Hf2TiS6 [P-3m1] by HSE06+D3(BJ) → ΔH_f -1.76 eV/atom
Y10O10Te3SCl2 [R3m] by r2SCAN+rVV10 → ΔH_f -3.34 eV/atom
FeCaF5 [P21/c] by r2SCAN+U → ΔH_f -3.32 eV/atom
Ti4KGeO2Te2 [P4/mmm] by r2SCAN → ΔH_f -1.67 eV/atom
Al3B3N4As2 [P3m1] by PET-OMat-S (machine-learned potential) (remark: doubtful: it includes the strain energy of another functional's geometry) → ΔH_f -0.45 eV/atom
Zn5Pt2Sc4 [P2/m] by r2SCAN → ΔH_f -0.62 eV/atom
UO2Br [Cmcm] by r2SCAN+rVV10 → ΔH_f -2.95 eV/atom
MoWZr2 [P4mm] by r2SCAN → ΔH_f 0.05 eV/atom
TaFePd14 [P4/mmm] by r2SCAN → ΔH_f -0.20 eV/atom
Ga2Hg3S6 [R3] by r2SCAN+rVV10 → ΔH_f -0.46 eV/atom
HfSiC2 [P63mc] by PET-OMat-S (machine-learned potential) → ΔH_f -0.10 eV/atom
InAuS2 [Pmn21] by PET-OMAD-S (machine-learned potential) → ΔH_f -0.25 eV/atom
ZnKSb [P-6m2] by r2SCAN → ΔH_f -0.51 eV/atom
Sb3SeCl7 [Cm] by r2SCAN+rVV10 → ΔH_f -0.92 eV/atom
TiZr2HfSi8 [Amm2] by HSE06 → ΔH_f -0.64 eV/atom
RbTl2VI6 [R3] by r2SCAN+U+rVV10 → ΔH_f -0.80 eV/atom